Calculated properties

At the r²SCAN level, Tl3AsO4 [P63] shows a heat of formation of -1.19 eV/atom.
At the r2SCAN+rVV10 level, Tl2CuNpCl8 [P2/m] shows a heat of formation of -1.47 eV/atom.